formula & symmetry & theory & result \\
\hline
Y3CO & #70 & r2SCAN & elastic shear modulus 61 GPa; Young's modulus 152 GPa \\
Sr4BiNTe & #107 & r2SCAN and r2SCAN+rVV10 & max. EO coefficient rij 2.83 pm/V; largest EO figure of merit n³r 57.0 pm/V; largest electro-optic n³r normalised to the permittivity along the field 3.77 pm/V \\
m-hafnium oxide & - & the study of doping limits (r2SCAN, against HSE06's band edges) & CBM energy minus n-type Fermi-level pinning energy -0.11 eV; p-type doping limit above the VBM 0.92 eV; lower of the two doping limits, each measured into the gap from its band edge -0.11 eV \\
Ni7Pt3 & #25 & r2SCAN & magnetic moment per atom 0.66 Bohr magnetons per atom \\